Calculated properties

## trigonal V3As7 in P-3m1
r2SCAN+rVV10 results
largest atomic moment: 1.84 μB
magnetisation: 0.00 T
size of the spin polarisation at Fermi level: 0.00 %
lead of parallel spins over the best other order: -49.2 meV per magnetic atom

## monoclinic BiFeO in P2/c
r2SCAN+rVV10 results
largest atomic moment: 3.30 μB
magnetisation: 0.00 T
size of the spin polarisation at Fermi level: 0.00 %
lead of parallel spins over the best other order: -64 meV per magnetic atom

## SrCr2Te4 in Imma
r2SCAN+rVV10 results
largest atomic moment: 3.33 μB
magnetisation: 0.34 T
lead of parallel spins over the best other order: 28 meV per magnetic atom

## monoclinic Fe2PdS4 in P21/c
r2SCAN+rVV10 results
largest atomic moment: 2.94 μB
magnetisation: 0.00 T
lead of parallel spins over the best other order: -350 meV per magnetic atom

## Ca8ZnFe6SnSi16O48 in C2
r2SCAN+U results
remark: the magnetic order is undecided
largest atomic moment: 3.51 μB
magnetisation: 0.10 T
lead of parallel spins over the best other order: -1 meV per magnetic atom

## tetragonal Y3Zr2Sn2Sb in I4/mmm
r2SCAN results
remark: the magnetic order is undecided
largest atomic moment: 0.28 μB
magnetisation: 0.00 T
size of the spin polarisation at Fermi level: 0.00 %
lead of parallel spins over the best other order: -3 meV per magnetic atom

## rhombohedral MnFeIn2O6 in R3m
r2SCAN+U results
largest atomic moment: 3.85 μB
magnetisation: 0.00 T
lead of parallel spins over the best other order: -95 meV per magnetic atom

## hexagonal Nb2FeC in P63/mmc
PBEsol results
remark: the magnetic order is undecided
largest atomic moment: 1.52 μB
magnetisation: 0.00 T
size of the spin polarisation at Fermi level: 0.00 %
lead of parallel spins over the best other order: -4 meV per magnetic atom

## trigonal FeRh11Bi36 in P-3
r2SCAN+rVV10 results
remark: the magnetic order is undecided
largest atomic moment: 1.94 μB
magnetisation: 0.01 T
size of the spin polarisation at Fermi level: 21 %
lead of parallel spins over the best other order: -1 meV per magnetic atom

## trigonal Sr4Mn3O9 in P321
r2SCAN+U results
largest atomic moment: 4.20 μB
magnetisation: 0.00 T
lead of parallel spins over the best other order: -73.8 meV per magnetic atom

## Cr2CoGa in Pmma
r2SCAN results
largest atomic moment: 2.48 μB
magnetisation: 0.01 T
size of the spin polarisation at Fermi level: 5 %
experimental value: Cr2CoGa (phase not stated): saturation magnetisation = 0.0528 T (possibly incomplete atomic order)

## orthorhombic LaThFe4Ge3Si in Amm2
r2SCAN results
remark: the magnetic order is undecided
largest atomic moment: 2.58 μB
magnetisation: 0.00 T
size of the spin polarisation at Fermi level: 0.00 %
lead of parallel spins over the best other order: -1.2 meV per magnetic atom

## hexagonal CrPt3Si2 in P-62m
r2SCAN results
largest atomic moment: 3.35 μB
magnetisation: 0.00 T
size of the spin polarisation at Fermi level: 0.00 %
lead of parallel spins over the best other order: -164 meV per magnetic atom

## monoclinic Sr4CoFeN4 in P21/m
r2SCAN results
remark: the magnetic order is undecided
largest atomic moment: 2.45 μB
magnetisation: 0.00 T
lead of parallel spins over the best other order: -177 meV per magnetic atom

## trigonal NiPd2 in P-3m1
r2SCAN results
largest atomic moment: 1.16 μB
magnetisation: 0.00 T
size of the spin polarisation at Fermi level: 0.00 %
lead of parallel spins over the best other order: -19 meV per magnetic atom

## MnRu3 in P63/mmc
r2SCAN results
largest atomic moment: 3.27 μB
magnetisation: 0.25 T
size of the spin polarisation at Fermi level: 4 %
lead of parallel spins over the best other order: 168 meV per magnetic atom